Calculated properties

[r2SCAN meta-GGA] Ni5Li (P-62m) (remark: doubtful: it includes the strain energy of another functional's geometry): formation energy = 0.07 eV per atom
[r2SCAN meta-GGA] GaCr3C2 (P6_3/mmc): formation energy = -0.06 eV per atom
[DFT (PBEsol)] SnRu2Cr (R-3m): formation energy = -0.04 eV per atom
[r2SCAN meta-GGA] Be17Ru2 (P-6m2): formation energy = -0.20 eV per atom
[r2SCAN meta-GGA] Sc3CuIn2 (P4/mmm): formation energy = -0.46 eV per atom
[DFT-LDA] NiS (Fm-3m): formation energy = -0.40 eV per atom [lab value: NiS (millerite, R3m): formation enthalpy -82 kJ/mol (298.15 K)]
[OFR2] LaAl2Ca (Fm-3m): formation energy = -0.31 eV per atom
[PBE0] RTP (RbTiO5P): formation energy = -2.75 eV per atom
[r2SCAN meta-GGA] ZnAuPdNi (F-43m): formation energy = -0.19 eV per atom
[r2SCAN meta-GGA] Hf3TiPt4Sn4 (P-43m): formation energy = -1.04 eV per atom
[r²SCAN+rVV10] Al3NTe3 (P-1): formation energy = -0.77 eV per atom
[r2SCAN meta-GGA] Eu5Si3H (I422): formation energy = -0.62 eV per atom
[r²SCAN+U+rVV10] AmMnI6 (C2/m): formation energy = -0.90 eV per atom
[r2SCAN meta-GGA] PuInNa2F8 (Pmmm): formation energy = -3.31 eV per atom
[r²SCAN+D3(BJ)] CdLi2SiSeSTe2 (Cm): formation energy = -0.82 eV per atom
[r2SCAN meta-GGA] PtBaSi (P2_1/c): formation energy = -1.00 eV per atom